r2SCAN gives In2Pt2La (space group No. 139) an indium 5s occupation number per atom of 1.1, an indium 5s band centre (filled states only, Fermi level at zero) of -6.12 eV, an indium 5p occupation number per atom of 2.1 and an indium 5p band centre (filled states only, Fermi level at zero) of -3.55 eV. r²SCAN+rVV10 gives CeK2Br4F2 (space group No. 12) a potassium 3p occupation number per atom of 6.0, an occupied K 3p band center relative to the valence band maximum of -12.13 eV, a cerium 5d occupation number per atom of 1.5, an occupied Ce 5d band center relative to the valence band maximum of -2.81 eV, a cerium 4f occupation number per atom of 0.9 and an occupied Ce 4f band center relative to the valence band maximum of -1.85 eV.